MnCo3 [P4/mmm] / r²SCAN / bulk modulus 183 GPa
Zn2PN3 [Cmc21] / r²SCAN / bulk modulus 195 GPa
VMn3Ir4 [Pmmm] / r²SCAN / bulk modulus 234 GPa
TaI3Br [C2/m] / r2SCAN+D3(BJ) / bulk modulus 16 GPa